Computed values

Compound; Symmetry; Method; Other spins edge below the valence band top [eV]; Other spins edge above the conduction band bottom [eV]
RbCoPuCl6; #149; r2SCAN+U; 1.47; 1.82
Li4Nb3V3Sb2O16; #8; r2SCAN+U; 0.01; 0.05
La4CoO8; Cmmm; r2SCAN+U; 0.05; 0.16
Y3VO5(OH)3; #11; r2SCAN+U; 1.92; 0.67
SrAg2CuF6; #14; r2SCAN+U; 0.02; 0.19
O3-type NaCrS2; #166; r2SCAN; 0.10; 0.29
Li2NpSnCl8; #2; r2SCAN+U; 0.12; 0.71
Sr10CoFe4Mo5O30; #1; r2SCAN+U; 1.09; 0.20